First-principles data

Crystal; Space group; Case; Theory; Remark; Result
In6AsP5; C222; (101) surface; r²SCAN+rVV10; -; surface energy σ 0.82 J/m²
LaNdWO6; I4_1cd; -; HSE06; 4f levels left out; "theoretical min. direct gap 4.66 eV; theoretical band-gap energy (incl. SOC) 4.48 eV"
rutile RuO2(100) on trigonal SiTe2(01-11); -; -; r²SCAN+rVV10; -; "work of separation 1.34 J/m²; minimum interfacial distance 1.63 angstrom; contact potential across the interface 1.07 eV"
La3FeGaS7; P63; spins ferromagnetic; HSE06; doubtful: the run may have ended in a false, metastable or unconverged electronic or spin state; theoretical direct band gap 3.200 eV
Sc4Se3STe2; C2; -; PBEsol; -; "aggregate shear-wave velocity VS 2.572 km s⁻¹; θD from the mean sound velocity 288.8 K"
ZnInAlS4; I-4; -3% biaxial strain in the (100) plane; DD-RSH-CAM; -; theoretical VBM–CBM gap 3.82 eV
ZnInVCl6; C2; -; r²SCAN+U+rVV10 shifted to the HSE06 gap; -; "theoretical absorption onset relative to the band gap 0.19 eV; direct absorption onset at α = 10 μm⁻¹ 1.86 eV; coefficient of direct absorption for 589 nm light 11 per μm; photovoltaic efficiency limit of a 0.5 μm film from direct optical transitions 21.2 %"
CuPtIrS4; Imma; -; HSE06; -; theoretical VBM–CBM gap 0.92 eV
tetragonal ThOSe(001) on cubic SrTiO3(100); -; -; r²SCAN+rVV10; -; "work of separation 0.605 J/m²; minimum interfacial distance 2.84 angstrom; dipole potential step across the interface -0.778 eV"
Bi2MnTiO6; R3; -; r²SCAN+U; -; "elastic constant C11 190 GPa; elastic constant C12 122 GPa; elastic constant C13 41.2 GPa; elastic constant C33 117 GPa; elastic constant C44 27.5 GPa; elastic constant C14 21.1 GPa"
ZrCuGa; P-6m2; -; r2SCAN; -; mean atomic volume 16.5 Å3/atom
zinc-blende CdSe; -; Cd self-interstitial (Cd_i); HSE06; further charges may be stable; "(+/2+) thermodynamic transition level above the valence band edge 1.46 eV; (+/2+) thermodynamic transition level below the conduction band edge 0.06 eV; (0/+) thermodynamic transition level above the valence band edge 1.51 eV; (0/+) thermodynamic transition level below the conduction band edge 0.01 eV"
V6Ga7; Cm; -; r2SCAN; -; total magnetic moment per atom 0.05 Bohr magnetons per atom
SrZn2O3; Immm; interstitial N; r²SCAN, against HSE06's band edges; -; "donor ionization energy ΔED from the conduction band edge 1.63 eV; defect acceptor level above the valence band edge 1.90 eV; deepest defect level measured from the nearest band edge 1.35 eV"
Y4AuC2Sb; P-6m2; -; r2SCAN; -; "unscreened plasma energy of the conduction electrons 3.40 eV; minimum principal-axis bare plasma energy ħω_p,min 1.05 eV; energy of the lowest plasmon mode 13.08 eV; percentage of solar radiation absorbed by an opaque slab 50 %; luminous transmittance T_lum for a 10 nm thin film 25 %; hyperbolic window width 0.28 eV"
Cs3Tb3NpS8; R-3m; -; r²SCAN+rVV10; -; "shortest Np–S distance 2.72 angstrom; shortest Tb–S distance 2.76 angstrom; shortest Cs–S distance 3.48 angstrom"
o-TbMnO3; -; -; B3LYP; "in its own antiferromagnetic order; 4f moments left out"; total magnetic moment per atom 0.00 Bohr magnetons per atom
AlSiS; R-3m; -; rev-vdW-DF2; -; "lowest q = 0 optical phonon frequency ν_opt (minus sign if imaginary) 75.29 1/cm; average lattice thermal conductivity at room temperature 24.86 W/m-K; phonon thermal conductivity perpendicular to the c-axis at room temperature 35.55 W/m-K; κL along the c axis at room temperature 3.501 W/m-K; mean κ_lat of the monoisotopic crystal at room temperature 25.38 W/m-K"
(HPOCl3)(AsF6); Pnma; -; r²SCAN+rVV10; -; "E above hull 80 meV atom⁻¹; cohesion energy 3.47 eV atom⁻¹; mass per unit volume 2.68 g cm⁻³"
RhIrSe6; P-1; -; r2SCAN; -; mean atomic volume 20.6 Å3/atom
TiPd4; I4/m; -; r2SCAN; -; "R(450 nm) 72 %; R(550 nm) 68 %; R(633 nm) 59 %; R(650 nm) 59 %"
PbHg4Se2Te3; R3m; -; r2SCAN; -; mean atomic volume 35.1 Å3/atom
Sr2YScSe4; P2/m; -; r²SCAN+rVV10; -; "real dielectric function ε1(633 nm) 0.19; ε2 at 633 nm 1.9"
amorphous Ta0.63La0.37O2.13; -; -; r2SCAN; a learned potential made the glass; static dielectric constant ε0 22.340
hexagonal PdTe(10-10) on monoclinic Ga2O3(100); -; -; r²SCAN+rVV10; -; "minimum interfacial distance 3.14 angstrom; dipole potential step across the interface -0.354 eV"
NaLi2NpO4; Cm; -; r2SCAN; -; "shortest Np–O distance 1.95 angstrom; shortest Li–O distance 2.09 angstrom; shortest Na–O distance 2.27 angstrom"
NaCoPaO4; Imma; -; r²SCAN+U; -; "Co 3d PDOS per atom integrated over occupied states 7.2; occupied Co 3d band center relative to the valence band maximum -2.61 eV; Pa 6d PDOS per atom integrated over occupied states 1.6; occupied Pa 6d band center relative to the valence band maximum -3.58 eV; Pa 5f PDOS per atom integrated over occupied states 1.5; occupied Pa 5f band center relative to the valence band maximum -1.96 eV"
YFeScCrN4; Cm; -; r2SCAN; -; formation energy per atom -1.24 eV atom⁻¹
Co2Pt7; Fmmm; -; PBEsol; -; lowest q = 0 optical phonon frequency ν_opt (minus sign if imaginary) 83.36 1/cm
CdHg3Te4; R3m; -; optB86b-vdW; doubtful: it includes the strain energy of another functional's geometry; formation energy per atom -0.14 eV atom⁻¹
Y4ZrIn5; P4/mmm; -; r2SCAN; -; "elastic shear modulus 29.2 GPa; modulus of elasticity 76.6 GPa; Poisson's ratio 0.31; mass per unit volume 6.70 g cm⁻³; bulk modulus 67.8 GPa; AU 3.2"
VMo3Ga2C2; P3m1; -; r²SCAN with spin–orbit coupling; -; "orbital magnetic moment of vanadium with spins along c 0.003 μ_B; orbital magnetic moment of vanadium with spins along the a axis 0.005 μ_B"